{"compound": "InRhBr6", "space_group": "C2, no. 5", "method": "r²SCAN+rVV10", "convex hull distance ΔE_hull [meV atom⁻¹]": 0.0, "cohesive energy (E_coh) [eV per atom]": 2.96, "calculated density [g/cm^3]": 5.09}
{"compound": "AgBrF5", "space_group": "P-1, no. 2", "method": "r²SCAN+rVV10", "convex hull distance ΔE_hull [meV atom⁻¹]": 26, "cohesive energy (E_coh) [eV per atom]": 2.40, "calculated density [g/cm^3]": 4.38}
{"compound": "Ca5AgCl12", "space_group": "C2/m, no. 12", "method": "r²SCAN+rVV10", "convex hull distance ΔE_hull [meV atom⁻¹]": 47, "cohesive energy (E_coh) [eV per atom]": 4.06, "calculated density [g/cm^3]": 2.52}
{"compound": "KCu(HSeO3)2Cl", "space_group": "P2/c", "method": "DFT (r2SCAN)", "convex hull distance ΔE_hull [meV atom⁻¹]": 0.0, "cohesive energy (E_coh) [eV per atom]": 3.60, "calculated density [g/cm^3]": 3.45}
{"compound": "Rb2YNpO6", "space_group": "Fm-3m, no. 225", "method": "DFT (r2SCAN)", "convex hull distance ΔE_hull [meV atom⁻¹]": 21, "cohesive energy (E_coh) [eV per atom]": 5.55, "calculated density [g/cm^3]": 6.20, "ΔHf (incl. SOC) [eV per atom]": -2.892}
{"compound": "Ag3Sc3TiSe8", "space_group": "R-3m", "method": "DFT (r2SCAN)", "convex hull distance ΔE_hull [meV atom⁻¹]": 48, "cohesive energy (E_coh) [eV per atom]": 4.28, "calculated density [g/cm^3]": 5.49}
{"compound": "KBaInSb2", "space_group": "C2/m, no. 12", "method": "r²SCAN+rVV10", "convex hull distance ΔE_hull [meV atom⁻¹]": 69, "cohesive energy (E_coh) [eV per atom]": 3.01, "calculated density [g/cm^3]": 4.44, "ΔHf (incl. SOC) [eV per atom]": -0.737}
{"compound": "berryite (Ag2Pb3Bi7Cu3S16)", "method": "DFT (r2SCAN)", "convex hull distance ΔE_hull [meV atom⁻¹]": 0.0, "cohesive energy (E_coh) [eV per atom]": 3.30, "calculated density [g/cm^3]": 6.81, "ΔHf (incl. SOC) [eV per atom]": -0.333, "expt.": "density = 6.899 g/cm³ (berryite, calculated from X-ray cell)"}